When monoclinic ordered BeGeP0.5Sb0.5As (C2, No. 5) is calculated with HSE06, the orientationally averaged effective hole mass (harmonic average) is 0.183 m_e and the alloy formation enthalpy from the C2 parent compounds Be2Ge2PAs3 and Be2Ge2PSb3 is 12.11 meV/atom.